Ba$_8$AsP$_3$I$_4$ (R-3m) / r2SCAN+rVV10 / energy above hull: 1 meV/atom / cohesive energy: 4.05 eV/atom / density: 4.58 g/cm³ / formation energy with spin-orbit coupling: -1.716 eV/atom
BaZrSiO$_5$ (C2/c) / r²SCAN / energy above hull: 45 meV/atom / cohesive energy: 6.71 eV/atom / density: 4.86 g/cm³
SrY$_2$F$_8$ (C2) / r²SCAN / energy above hull: 61 meV/atom / cohesive energy: 5.92 eV/atom / density: 4.88 g/cm³
RbAs (P212121) / r2SCAN+rVV10 / energy above hull: 0.0 meV/atom / cohesive energy: 2.52 eV/atom / density: 3.94 g/cm³
Zn$_2$MnSbO$_6$ (P1) / r2SCAN+U / energy above hull: 41 meV/atom / density: 6.25 g/cm³ / formation energy with spin-orbit coupling: -1.755 eV/atom
Rb$_3$Ag$_2$SrF$_9$ (C2/m) / r²SCAN / energy above hull: 54 meV/atom / cohesive energy: 3.73 eV/atom / density: 4.50 g/cm³
ErTm$_5$N$_6$ (C2/m) / r²SCAN (remark: 4f levels left out) / energy above hull: 3 meV/atom / density: 11.05 g/cm³
Fr$_2$RbAmF$_6$ (R-3m) / r²SCAN / energy above hull: 15 meV/atom / density: 6.06 g/cm³ / formation energy with spin-orbit coupling: -3.328 eV/atom